Computed values

Q: What does HSE06 give for the calcium tin germanide CaSnGe (space group P3m1, No. 156)?
A: The calculated fundamental gap including spin–orbit effects is 0.00 eV.